Simulation summary

compound; space group; method; result
As1 Mg2 N3; Cmc2_1; DFT (r2SCAN); "elastic stiffness C44 97.7 GPa; elastic stiffness C55 86.7 GPa; elastic stiffness C66 71.1 GPa"
Br1 N1 Zn2; Pna2_1; DFT (r2SCAN); "elastic stiffness C11 112 GPa; elastic stiffness C12 43.9 GPa; elastic stiffness C13 26.6 GPa; elastic stiffness C22 63.9 GPa; elastic stiffness C23 27.5 GPa; elastic stiffness C33 90.8 GPa"
Ca2CuGa7; P4mm; DFT (r2SCAN); "elastic stiffness C11 106 GPa; elastic stiffness C12 50.1 GPa; elastic stiffness C13 40.1 GPa; elastic stiffness C33 144 GPa; elastic stiffness C44 34.0 GPa; elastic stiffness C66 37.5 GPa"
Zr3Cu4Al2; C2/m; DFT (r2SCAN); elastic stiffness C46 -6.5 GPa
Cr2 O9 Sr3 Ti1; C2; r²SCAN+U and PBEsol+U; "elastic stiffness C44 117 GPa; elastic stiffness C55 115 GPa; elastic stiffness C66 122 GPa; elastic stiffness C15 -3.2 GPa; elastic stiffness C25 6.3 GPa; elastic stiffness C35 2.1 GPa"
NiAlSi; Pnma; DFT (r2SCAN); "elastic stiffness C11 244 GPa; elastic stiffness C12 88.2 GPa; elastic stiffness C13 112 GPa; elastic stiffness C22 249 GPa; elastic stiffness C23 113 GPa; elastic stiffness C33 231 GPa"
C7H7N2NdO8; P-1; r²SCAN+rVV10; "elastic stiffness C45 -7.1 GPa; elastic stiffness C46 0.7 GPa; elastic stiffness C56 -7.5 GPa"
N2 O2 Pt1; R-3m; r²SCAN+rVV10; "elastic stiffness C11 216 GPa; elastic stiffness C12 57.5 GPa; elastic stiffness C13 13.1 GPa; elastic stiffness C33 25.6 GPa; elastic stiffness C44 1.5 GPa; elastic stiffness C14 0.3 GPa"
AgBS2; P21; DFT (r2SCAN); elastic stiffness C46 -1.7 GPa
Hf1 Zn1 Zr2; P4/mmm; DFT (r2SCAN); "elastic stiffness C11 159 GPa; elastic stiffness C12 60.7 GPa; elastic stiffness C13 91.8 GPa; elastic stiffness C33 119 GPa; elastic stiffness C44 77.6 GPa; elastic stiffness C66 36.6 GPa"
Ga1 Hf4 N2; Cmcm; DFT (r2SCAN); "elastic stiffness C11 297 GPa; elastic stiffness C12 144 GPa; elastic stiffness C13 137 GPa; elastic stiffness C22 284 GPa; elastic stiffness C23 142 GPa; elastic stiffness C33 314 GPa"
Zn7Ga3; C2/m; DFT (r2SCAN); "elastic stiffness C44 32.0 GPa; elastic stiffness C55 50.2 GPa; elastic stiffness C66 6.7 GPa; elastic stiffness C15 -13.2 GPa; elastic stiffness C25 6.1 GPa; elastic stiffness C35 -10.9 GPa"
Ir1 Se4 Ta1; Cm; r²SCAN+rVV10; "elastic stiffness C11 39.5 GPa; elastic stiffness C12 18.5 GPa; elastic stiffness C13 21.7 GPa; elastic stiffness C22 162 GPa; elastic stiffness C23 40.1 GPa; elastic stiffness C33 148 GPa"
Ge3 O8 Si1; P3_221; DFT (r2SCAN); "elastic stiffness C11 67.7 GPa; elastic stiffness C12 22.5 GPa; elastic stiffness C13 25.0 GPa; elastic stiffness C33 113 GPa; elastic stiffness C44 40.3 GPa; elastic stiffness C14 -3.0 GPa"
Fe2CoNi3; Cmmm; DFT (r2SCAN); "elastic stiffness C11 252 GPa; elastic stiffness C12 184 GPa; elastic stiffness C13 161 GPa; elastic stiffness C22 254 GPa; elastic stiffness C23 154 GPa; elastic stiffness C33 316 GPa"
Sc6SbTe2; Pnma; DFT (r2SCAN); "elastic stiffness C44 53.4 GPa; elastic stiffness C55 42.8 GPa; elastic stiffness C66 60.2 GPa"
Ir4 O19 Sr7; P-1; DFT (r2SCAN); "elastic stiffness C44 62.7 GPa; elastic stiffness C55 61.2 GPa; elastic stiffness C66 48.1 GPa; elastic stiffness C14 -5.3 GPa; elastic stiffness C15 3.9 GPa; elastic stiffness C16 -4.9 GPa"
Al1 Ga3 Sr3; C2/m; DFT (r2SCAN); "elastic stiffness C11 53.5 GPa; elastic stiffness C12 32.6 GPa; elastic stiffness C13 19.3 GPa; elastic stiffness C22 63.2 GPa; elastic stiffness C23 17.8 GPa; elastic stiffness C33 82.7 GPa"
CrTiO4; C2/m; r²SCAN+U; "elastic stiffness C44 59.0 GPa; elastic stiffness C55 51.8 GPa; elastic stiffness C66 51.7 GPa; elastic stiffness C15 0.6 GPa; elastic stiffness C25 -15.7 GPa; elastic stiffness C35 6.6 GPa"
TiNb2O7 (titanium niobate); P1; DFT (r2SCAN); "elastic stiffness C45 0.0 GPa; elastic stiffness C46 0.0 GPa; elastic stiffness C56 -0.8 GPa"
Pd2Sn; Pnma; DFT (r2SCAN); "elastic stiffness C44 13.3 GPa; elastic stiffness C55 22.5 GPa; elastic stiffness C66 10.3 GPa"
Mo1 Pt1 Rh2; Amm2; DFT (r2SCAN); "elastic stiffness C11 492 GPa; elastic stiffness C12 213 GPa; elastic stiffness C13 204 GPa; elastic stiffness C22 454 GPa; elastic stiffness C23 200 GPa; elastic stiffness C33 456 GPa"
SrCrO4; I41/a; DFT (r2SCAN); "elastic stiffness C11 124 GPa; elastic stiffness C12 58.9 GPa; elastic stiffness C13 54.0 GPa; elastic stiffness C33 116 GPa; elastic stiffness C44 37.1 GPa; elastic stiffness C66 34.1 GPa"
ScAlO3; P21/m; DFT (r2SCAN); elastic stiffness C46 22.0 GPa